Calculated properties

* In5PAsSb3 [R3m]: MACE-MPA-0 (machine-learned potential) unit cell volume (hexagonal axes, 30 atoms) 984.2 Å³
* Cu4ZnV2O8 [P-4]: r2SCAN+U unit cell volume 182.8 Å³, number of formula units Z 1
* CsPd2AuSe4 [Cmmm]: HSEsol unit cell volume 489.1 Å³, number of atoms in the cell 16, volume per atom 30.57 Å³
* C10H8CdCl2N2 [C2/c]: r2SCAN+rVV10 unit cell volume 1042 Å³, number of atoms in the cell 92